Simulation summary

formula	space group	theory	remark	total magnetic moment [μB per formula unit]
La6RuSi3	Immm	r2SCAN meta-GGA	-	0.00
hexagonal BaCuO$_{3}$	P6$_{3}$/mmc	DFT (PBEsol)	another spin order may be lower	1.0
tetragonal Mn$_{3}$Fe$_{3}$Co$_{2}$Ni$_{2}$	P4mm	DFT (PBEsol)	doubtful; another spin order may be lower	8.27
triclinic Li$_{3}$VTe$_{2}$O$_{9}$	P-1	r²SCAN+U	-	0.00
MnNi7As2	I4/mmm	r2SCAN meta-GGA	-	0.00
tetragonal KAc$_{5}$Se$_{8}$	I-4	r²SCAN+rVV10	-	0.00
cubic SrAg$_{4}$F$_{12}$	Im-3m	r2SCAN meta-GGA	-	0.00
orthorhombic CaLa$_{3}$AlSi$_{5}$	Amm2	r2SCAN meta-GGA	-	0.47
cubic Co$_{2}$Ru$_{2}$O$_{7}$	Fd-3m	PBE+U	another spin order may be lower	3.16
monoclinic CuAu$_{2}$NbTeSe$_{3}$	Cm	r2SCAN meta-GGA	-	0.00
orthorhombic KCuO$_{2}$	Cmcm	r²SCAN+rVV10	-	0.00
MnH2Cl2	C2/m	r²SCAN+U+rVV10	-	5.0